First-principles data

Within r2SCAN+rVV10, FrMgP (No. 129) is found to have an avg. Bader charge (Fr) of 0.68 e, an avg. Bader charge (Mg) of 1.60 e and an avg. Bader charge (P) of -2.28 e. A neutral Ti vacancy in TiV2NiSi2 (R-3m) (24-atom cell, from the pure elements) was studied in LDA (remark: doubtful: it includes the strain energy of another functional's geometry), where its formation energy equals 4.21 eV. Within r2SCAN, Nb3C2P (No. 194) is found to have an unscreened plasma energy of the conduction electrons of 4.24 eV, an unscreened plasma energy (minimum over polarisation directions) of 3.84 eV, a lowest plasmon energy of 22.04 eV, a plasmonic figure of merit −ε′/ε″ at 633 nm of 0.15, a solar absorptance of an opaque sample of 36 % and a T_lum (film thickness 10 nm) of 18 %. Y2RhAgGa4 (No. 38) was studied in r2SCAN, where its bare plasma frequency ωpl equals 3.87 eV, its rms electron group velocity at EF equals 5.22 ×10⁵ m/s, its electrical resistivity times electron MFP equals 17.8 ×10⁻¹⁶ Ω m², its minimum plasma frequency equals 3.41 eV, its highest plasma frequency ωp in any direction equals 4.46 eV and its ρλ along the most favorable axis equals 13.5 ×10⁻¹⁶ Ω m².